{"compound": "Ni₈Si", "space_group": "I4/mmm", "method": "MACE-MPA-0 (machine-learned potential)", "unit cell volume [Å³]": 195.0, "number of formula units Z": 2}